Computed values

HSE06+D3 predicts that P8Se11S in P1 has a cell volume V of 526.1 Å³, a number of formula units Z of 1 and a volume per atom of 26.31 Å³.